DFT results

ordered Zr₀.₅Ti₀.₅Te₂ in P3̄m1 | rev-vdW-DF2 | unit-cell volume 169.0 Å³ | number of atoms in the cell 6
Ni3Cu3Sn2 in Pmm2 | GGA-PBE | cell volume V 111.5 Å³ | number of atoms in the cell 8